In3Al3NP5 in P3m1 by hybrid DFT (HSE06) => formation energy -0.38 eV per atom
AuRhZr6 in Pm-3 by DFT (r2SCAN) => formation energy -0.34 eV per atom
Zn3Pd4Fe in P4/mmm by DFT (r2SCAN) => formation energy -0.46 eV per atom
CuFeF5 in P-1 by r²SCAN+U => formation energy -2.28 eV per atom
tribarium diarsenide in P-3m1 by r²SCAN+rVV10 => formation energy -1.33 eV per atom
Al3Pt4MgY2 in P-4m2 by DFT (r2SCAN) => formation energy -1.13 eV per atom
Ir2HfMg in Fm-3m by DFT (r2SCAN) => formation energy -0.91 eV per atom
vanadium(IV) telluride in R-3m by r²SCAN+rVV10 => formation energy -0.41 eV per atom
lanthanum copper oxide in Cmce by r²SCAN+U+rVV10 => formation energy -2.94 eV per atom
IrAl2O6 in P321 by DFT (r2SCAN) => formation energy -2.10 eV per atom
BaSrGa6Al2 in P4mm, 1 + 1 superlattice by vdW-DF (remark: doubtful: it includes the strain energy of another functional's geometry) => formation energy -0.42 eV per atom
In10CdS16 in P-4m2, nonmagnetic calculation by DFT (r2SCAN) => formation energy -0.77 eV per atom
CdAs2 in Pna21 by r²SCAN+rVV10 => formation energy -0.11 eV per atom; vs experimental value: CdAs2 (I4122): formation enthalpy = -4.2 kcal/mol (298 K)
ordered Ba0.5Sr0.5LaI5 in C2 by PET-OMat-S (machine-learned potential) => formation energy -1.71 eV per atom
Al2Tc3 in P4/nmm by DFT (r2SCAN) => formation energy -0.45 eV per atom
Pt4CeP2 in Pnma by DFT (r2SCAN) => formation energy -0.98 eV per atom